DFT results

Pt6YCa5 (Cmmm) / r2SCAN / enthalpy of formation: -1.01 eV per atom
PdBa4P2 (I-42d), Cu substitutional on Pd (Cu_Pd), substitution level 1/4 / HSE06 (remark: doubtful: it includes the strain energy of another functional's geometry) / substitutional energy: 1.66 eV
Mn2Tb2BaO7 (C2/m) / r2SCAN+U / PDOS(EF) of barium 5d orbitals per eV per atom of Ba: 0.003 / PDOS(EF) of terbium 5d orbitals per eV per atom of Tb: 0.009 / PDOS(EF) of manganese 3d orbitals per eV per atom of Mn: 0.25 / PDOS(EF) of oxygen 2p orbitals per eV per atom of O: 0.066
RhCrCa2O6 (P2_1/c) / r2SCAN+U / mean Bader effective charge QB of Ca: 1.60 e / mean Bader effective charge QB of Cr: 1.99 e / mean Bader effective charge QB of Rh: 1.69 e / mean Bader effective charge QB of O: -1.15 e
Al5Mn (P-62m) / r2SCAN / stiffness matrix element C11: 167 GPa / stiffness matrix element C12: 49.3 GPa / stiffness matrix element C13: 23.2 GPa / stiffness matrix element C33: 181 GPa / stiffness matrix element C44: 48.1 GPa
kieserite-type ZnSeO4·H2O, (010) facet, outermost layer 2 O, subsurface 2 H, from the bulk band edges / HSE06 / surface ionization energy: 9.90 eV
Mo5Sc (Cmmm) / r2SCAN / unscreened intraband plasma energy: 5.64 eV / minimum principal-axis bare plasma energy ħω_p,min: 4.85 eV / lowest plasmon energy: 11.01 eV / plasmonic quality factor −ε1/ε2 at 633 nm: 0.09 / percentage of solar radiation absorbed by an opaque slab: 34 % / visible light transmittance of a 10 nm film: 13 %
RhFeS4 (P2_1/c), (010) facet, t_film = 11.0 Å / HSE06 (remark: doubtful: this k-mesh is coarse for a metal) / surface electron affinity (EA): 4.53 eV
SrTeO4 (Pbcn) / Boltzmann equation in r2SCAN / off-diagonal fraction κOD/κL at 300 K (BTE, r2SCAN): 7.14 % / ratio of maximum to minimum directional lattice thermal conductivity at 300 K from the Boltzmann transport equation with the r2SCAN functional: 2.16 / lowest directional κL at 300 K (r2SCAN, phonon BTE): 1.81 W m-1 K-1 / mean relative phonon linewidth at 300 K (BTE, r2SCAN): 1.84 % / average lattice thermal conductivity at 300 K from the Boltzmann transport equation with r2SCAN: 3.00 W m-1 K-1 / direction-averaged κL (r2SCAN, 300 K, 50 nm grains): 1.9 W m-1 K-1
Ga2Pd6Ca3 (Im-3m) / r2SCAN / R(450 nm): 42 % / R(550 nm): 52 % / R(633 nm): 56 % / R(650 nm): 55 %
PuAgNaBr6 (P-31c) / r2SCAN+U / silver 4d occupation number per atom: 9.9 / normalized first moment of the occupied Ag 4d projected density of states about the VBM: -1.89 eV / plutonium 6d occupation number per atom: 2.3 / plutonium 5f occupation number per atom: 4.9 / normalized first moment of the occupied Pu 5f projected density of states about the VBM: -2.11 eV / bromine 4p occupation number per atom: 5.3
C13H8Br3NO (P-1) / r2SCAN + spin-orbit coupling / SOC-corrected r2SCAN band gap: 2.21 eV
WSnS4 (P2/m) / optB88-vdW / volume per atom: 21.9 A^3/atom
AgCdGaTe3 (Cm) / r2SCAN + spin-orbit coupling (remark: The undoped crystal's own electrons and holes change the coefficient by 10 μV/K or more up to 10¹⁹ per cm³ at 600 K and up to 10¹⁹ at 900 K, and the second set's often at heavier doping and lower temperature too. Those values, of which some even have their sign reversed, hang on the gap, and on giving electrons and holes the same relaxation time. r2SCAN usually makes a gap too narrow. HSE06 gives these bands a gap of 0.61 eV) / intrinsic conductivity per unit relaxation time (σ/τ) along the best-conducting principal axis at T = 300 K: 0.016 ×10¹⁸ per Ω m s / intrinsic conductivity per unit relaxation time (σ/τ) along the best-conducting principal axis at T = 600 K: 0.44 ×10¹⁸ per Ω m s / intrinsic conductivity per unit relaxation time (σ/τ) along the best-conducting principal axis at T = 900 K: 1.9 ×10¹⁸ per Ω m s / relaxation-time-normalized conductivity at 300 K (undoped, second-highest principal value): 0.0080 ×10¹⁸ per Ω m s / relaxation-time-normalized conductivity at 600 K (undoped, second-highest principal value): 0.21 ×10¹⁸ per Ω m s / relaxation-time-normalized conductivity at 900 K (undoped, second-highest principal value): 0.74 ×10¹⁸ per Ω m s
PdTi2ZrO (I4/mcm) / LAK / electronic density of states near the Fermi level (within about 0.2 eV): 0.774 states/eV per atom
SbO2F (Cc), Si substitutional on Sb (Si_Sb) / r2SCAN with HSE06 band edges / trap level Et − Ev (+/0): 1.22 eV / trap depth Ec − Et (+/0): 2.01 eV / trap level Et − Ev (0/-): 1.34 eV / trap depth Ec − Et (0/-): 1.89 eV
Cs3As5O9 (P31m) / r2SCAN / oxygen 2p occupation number per atom: 5.0 / normalized first moment of the occupied O 2p projected density of states about the VBM: -2.89 eV
BaSrNiWO6 (F-43m) / r2SCAN+U / Néel temperature: 36 K / mean-field critical temperature: 49 K / Curie–Weiss temperature: -53 K / bandwidth of spin-wave excitations: 13 meV / spin-wave velocity along the fastest direction: 9.2 km s⁻¹
Ba2AuSb (P4/mmm), neutral Sb interstitial, 32-atom cell, from the pure elements / vdW-DF2 (remark: doubtful: it includes the strain energy of another functional's geometry) / defect formation energy: 2.68 eV
Hf3ZrO8 (P1) / GW (G0W0@r2SCAN) / theoretical minimum direct energy gap: 6.48 eV / quasiparticle residue at the top of the valence band: 0.77 / renormalisation factor Z at the conduction-band minimum: 0.82 / theoretical SOC-corrected band gap: 6.17 eV / theoretical minimum direct band gap with spin-orbit coupling: 6.46 eV
ZB GaAs, Cu substitutional on Ga (Cu_Ga) / HSE06 / total magnetisation (charge state 0): 2 Bohr magnetons / total magnetisation (charge state -1): 1 Bohr magnetons / total magnetisation (charge state -2): 0 Bohr magnetons
ZnVNb6 (I4/mmm) / PET-OMat-S (machine-learned potential) / second-order elastic constant C44: 8.44 GPa / ν_VRH: 0.448 / longitudinal sound velocity vl (polycrystalline): 4.700 km s⁻¹ / shear sound speed (polycrystalline): 1.442 km s⁻¹ / Debye temperature from elastic constants: 188.9 K
ZrO2, diffusion of interstitial vanadium, monoclinic, +5 charge state / r2SCAN (remark: this method missed its lab check) / Em along [1 0 1]: 2.22 eV
cubic perovskite AlGdO3 / r2SCAN shifted to the HSE06 gap / photon energy hν at the 10 per micron onset of direct absorption: 4.82 eV / α at 589 nm (direct transitions only): 0.00 per μm / ideal solar cell efficiency for a 0.5 μm thick absorber with direct absorption only: 0.0 %